Simulation summary

Task: estimate the r²SCAN result for tetragonal Ti-Nb-Ru compound Ti2NbRu3 (P4/mmm).
Answer: mean Ti Bader volume 9.1 Å³, mean Nb Bader volume 13.3 Å³ and mean Ru Bader volume 19.2 Å³

Task: estimate the r2SCAN+rVV10 result for orthorhombic CrO3 (chromium(VI) oxide) (Pnma).
Answer: mean Cr Bader volume 7.2 Å³ and mean O Bader volume 15.7 Å³

Task: estimate the r²SCAN result for hexagonal Pr-Ga compound PrGa2 (P6/mmm).
Answer: mean Pr Bader volume 22.6 Å³ and mean Ga Bader volume 23.1 Å³

Q: What does r²SCAN give for hexagonal strontium nickel indium germanide (Sr3NiIn3Ge2) (P-62m)?
A: The mean Sr Bader volume is 19.3 Å³, the mean Ni Bader volume is 21.3 Å³, the mean In Bader volume is 27.2 Å³ and the mean Ge Bader volume is 32.1 Å³.

Q: What does r²SCAN give for hexagonal Ca-Cu-Sn compound CaCu2Sn (P6_3/mmc)?
A: The mean Ca Bader volume is 15.0 Å³, the mean Cu Bader volume is 19.5 Å³ and the mean Sn Bader volume is 28.5 Å³.

Task: estimate the r²SCAN result for melilite-type Nd2Be2SiO7.
Answer: mean Nd Bader volume 16.0 Å³, mean Be Bader volume 1.4 Å³, mean Si Bader volume 2.8 Å³ and mean O Bader volume 14.1 Å³

Task: estimate the r²SCAN result for rhombohedral Zn-Ga compound Zn4Ga (R-3m).
Answer: mean Zn Bader volume 14.7 Å³ and mean Ga Bader volume 16.4 Å³

Q: What does r2SCAN+rVV10 give for Cs3Sb2I6Cl3 (P-3m1)?
A: The mean Cs Bader volume is 41.2 Å³, the mean Sb Bader volume is 21.6 Å³, the mean I Bader volume is 49.0 Å³ and the mean Cl Bader volume is 34.8 Å³.